DFT results

According to r2SCAN, BaInBF6 (P1, No. 1) has an elastic stiffness C24 of -1.5 GPa, an elastic stiffness C25 of 1.8 GPa, an elastic stiffness C26 of -0.6 GPa, an elastic stiffness C34 of -0.3 GPa, an elastic stiffness C35 of 0.7 GPa and an elastic stiffness C36 of 1.2 GPa.
According to r2SCAN, PdIr4Ta5 (P4/mmm, No. 123) has a zz component of the Pd electric-field-gradient tensor in its principal axis system of -4.37 ×10²¹ V/m², an electric field gradient asymmetry η at the palladium nucleus of 0.00, a magnitude of e²qQ/h at the Pd site of 69.8 MHz and a position of the highest-frequency peak in the palladium NQR spectrum of 20.9 MHz.
According to r2SCAN, Al3Ru2NiZr2Hf (Amm2, No. 38) has a volume per atom of 16.5 Å^3/atom.
At the r2SCAN level, WCdCa2O6 (R3, No. 146) shows a static dielectric constant ε_0 of 17.5.
According to r2SCAN, LiTlCd3Zn7Co2S13 (Cm) has a heat of formation of -0.82 eV/atom.
At the r2SCAN level, Mn2VTa (P4/mmm, No. 123) shows an unscreened plasma frequency of 4.20 eV, an rms band velocity at the Fermi level of 5.89 ×10⁵ m/s, an interconnect figure of merit ρλ of 17.3 ×10⁻¹⁶ Ω m², a minimum plasma frequency of 4.10 eV, a maximum plasma frequency of 4.25 eV and a resistivity scaling figure of merit ρλ for the best axis of 17.2 ×10⁻¹⁶ Ω m².
At the r2SCAN level, vacancy-mediated O self-diffusion in bixbyite scandium oxide (+2 charge state) (remark: not checked against measurements) shows an E_m (third-shortest jump, 2.84 Å) of 0.63 eV.
At the r2SCAN+rVV10 with HSE06 band edges level, a film of SrSn (010) [Cmcm] on YNiBi (110) [F-43m] (remark: this method failed a lab check: a barrier's change between two metals on one substrate) shows an n-SBH of 0.24 eV and a p-SBH of -0.02 eV.